DFT results

nickel phosphide NiP2 [Pnnm, No. 58] by r2SCAN -> energy above hull 0.0 meV/atom, cohesive energy 4.24 eV/atom, states at Fermi level 0.19 per eV per atom, unenhanced Sommerfeld coefficient 1.32 mJ/(mol K²), density 4.87 g/cm³; vs measured: NiP2 (phase not stated): density 4.7 g/cm³ (synthesised at 65 kbar)
intermetallic Sc4NiPd2 [R-3m, No. 166] by r2SCAN -> energy above hull 69 meV/atom, cohesive energy 4.75 eV/atom, states at Fermi level 0.70 per eV per atom, unenhanced Sommerfeld coefficient 11.62 mJ/(mol K²), density 5.59 g/cm³
intermetallic SrZn2Al3 [P6/mmm, No. 191] by r2SCAN -> energy above hull 50 meV/atom, cohesive energy 2.82 eV/atom, states at Fermi level 0.42 per eV per atom, unenhanced Sommerfeld coefficient 5.94 mJ/(mol K²), density 4.23 g/cm³
intermetallic Hf3NbCo8 [R3m, No. 160] by r2SCAN -> energy above hull 46 meV/atom, cohesive energy 5.48 eV/atom, states at Fermi level 0.66 per eV per atom, unenhanced Sommerfeld coefficient 18.7 mJ/(mol K²), density 11.31 g/cm³, formation energy with spin-orbit coupling -0.210 eV/atom
Sr2ZnGa3Al4 [P-4m2] by r2SCAN -> energy above hull 31 meV/atom, cohesive energy 3.19 eV/atom, states at Fermi level 0.22 per eV per atom, unenhanced Sommerfeld coefficient 5.2 mJ/(mol K²), density 4.42 g/cm³
intermetallic Y2CuIn [P4/mmm, No. 123] by r2SCAN -> energy above hull 46 meV/atom, cohesive energy 4.06 eV/atom, states at Fermi level 0.60 per eV per atom, unenhanced Sommerfeld coefficient 5.72 mJ/(mol K²), density 6.24 g/cm³
TaNi6Ga [P4/mmm] by r2SCAN -> energy above hull 0.0 meV/atom, cohesive energy 5.18 eV/atom, states at Fermi level 0.16 per eV per atom, unenhanced Sommerfeld coefficient 3.04 mJ/(mol K²), density 10.87 g/cm³, formation energy with spin-orbit coupling -0.345 eV/atom
hafnium tantalum carbide Hf2TaC3 [Pnma, No. 62] by r2SCAN -> energy above hull 9 meV/atom, cohesive energy 8.24 eV/atom, states at Fermi level 0.22 per eV per atom, unenhanced Sommerfeld coefficient 3.06 mJ/(mol K²), density 13.29 g/cm³, formation energy with spin-orbit coupling -0.980 eV/atom
intermetallic Sc3Ir2Zn3 [P-62m, No. 189] by r2SCAN -> energy above hull 121 meV/atom, cohesive energy 4.46 eV/atom, states at Fermi level 0.78 per eV per atom, unenhanced Sommerfeld coefficient 14.64 mJ/(mol K²), density 8.37 g/cm³, formation energy with spin-orbit coupling -0.607 eV/atom
In2Ir2O7 [Fd-3m] by r2SCAN -> energy above hull 42 meV/atom, cohesive energy 4.86 eV/atom, states at Fermi level 0.37 per eV per atom, unenhanced Sommerfeld coefficient 9.6 mJ/(mol K²), density 9.62 g/cm³, formation energy with spin-orbit coupling -1.333 eV/atom
Ca3Pt6SiB2 [R-3m, No. 166] by r2SCAN -> energy above hull 47 meV/atom, cohesive energy 5.68 eV/atom, states at Fermi level 0.31 per eV per atom, unenhanced Sommerfeld coefficient 8.6 mJ/(mol K²), density 11.56 g/cm³, formation energy with spin-orbit coupling -0.873 eV/atom
intermetallic NbRh4Pt2 [P1, No. 1] by r2SCAN -> energy above hull 71 meV/atom, cohesive energy 5.98 eV/atom, states at Fermi level 1.15 per eV per atom, unenhanced Sommerfeld coefficient 19.04 mJ/(mol K²), density 14.48 g/cm³, formation energy with spin-orbit coupling -0.331 eV/atom
intermetallic Mg2TiPt9 [P4/mmm, No. 123] by r2SCAN -> energy above hull 4 meV/atom, cohesive energy 5.69 eV/atom, states at Fermi level 0.76 per eV per atom, unenhanced Sommerfeld coefficient 21.5 mJ/(mol K²), density 16.98 g/cm³, formation energy with spin-orbit coupling -0.726 eV/atom
La6P2Te3Se [C2/m, No. 12] by r2SCAN+rVV10 -> energy above hull 0.0 meV/atom, cohesive energy 5.53 eV/atom, states at Fermi level 0.39 per eV per atom, unenhanced Sommerfeld coefficient 11.2 mJ/(mol K²), density 6.13 g/cm³, formation energy with spin-orbit coupling -1.969 eV/atom
matlockite-type EuOCl by r2SCAN -> energy above hull 0.0 meV/atom, cohesive energy 5.00 eV/atom, states at Fermi level 0.24 per eV per atom, unenhanced Sommerfeld coefficient 1.71 mJ/(mol K²), density 6.32 g/cm³; vs measured: density 6.42 g/cm³
zirconium tantalum iron boride Zr2TaFe5B2 [P4/mbm, No. 127] by r2SCAN -> energy above hull 191 meV/atom, cohesive energy 5.75 eV/atom, states at Fermi level 0.37 per eV per atom, unenhanced Sommerfeld coefficient 8.8 mJ/(mol K²), density 9.32 g/cm³, formation energy with spin-orbit coupling -0.246 eV/atom
titanium palladium phosphide TiPdP [Pnma, No. 62] by r2SCAN -> energy above hull 12 meV/atom, cohesive energy 5.03 eV/atom, states at Fermi level 0.46 per eV per atom, unenhanced Sommerfeld coefficient 3.27 mJ/(mol K²), density 7.13 g/cm³
intermetallic Mg3Pd2In [P4/mmm, No. 123] by r2SCAN -> energy above hull 1 meV/atom, cohesive energy 3.17 eV/atom, states at Fermi level 0.33 per eV per atom, unenhanced Sommerfeld coefficient 4.68 mJ/(mol K²), density 6.19 g/cm³
titanium palladium antimonide TiPdSb [Pnma, No. 62] by r2SCAN -> energy above hull 74 meV/atom, cohesive energy 4.35 eV/atom, states at Fermi level 0.39 per eV per atom, unenhanced Sommerfeld coefficient 2.76 mJ/(mol K²), density 8.32 g/cm³, formation energy with spin-orbit coupling -0.566 eV/atom
intermetallic YZr3Fe8 [R3m, No. 160] by r2SCAN -> energy above hull 18 meV/atom, cohesive energy 5.01 eV/atom, states at Fermi level 0.52 per eV per atom, unenhanced Sommerfeld coefficient 14.6 mJ/(mol K²), density 7.31 g/cm³
intermetallic Sc2Mn3Ir [P63/mmc, No. 194] by r2SCAN -> energy above hull 20 meV/atom, cohesive energy 4.60 eV/atom, states at Fermi level 0.82 per eV per atom, unenhanced Sommerfeld coefficient 11.58 mJ/(mol K²), density 7.56 g/cm³, formation energy with spin-orbit coupling -0.453 eV/atom
intermetallic La3RhPd2Sn3 [P-62m, No. 189] by r2SCAN -> energy above hull 0.0 meV/atom, cohesive energy 4.91 eV/atom, states at Fermi level 0.34 per eV per atom, unenhanced Sommerfeld coefficient 7.11 mJ/(mol K²), density 8.48 g/cm³, formation energy with spin-orbit coupling -0.992 eV/atom
V4WRu [P4/mmm] by r2SCAN -> energy above hull 15 meV/atom, cohesive energy 5.74 eV/atom, states at Fermi level 0.55 per eV per atom, unenhanced Sommerfeld coefficient 7.74 mJ/(mol K²), density 9.94 g/cm³, formation energy with spin-orbit coupling -0.243 eV/atom
yttrium manganese silicide YMn3Si2 [P6/mmm, No. 191] by r2SCAN -> energy above hull 64 meV/atom, cohesive energy 4.34 eV/atom, states at Fermi level 0.44 per eV per atom, unenhanced Sommerfeld coefficient 6.30 mJ/(mol K²), density 5.42 g/cm³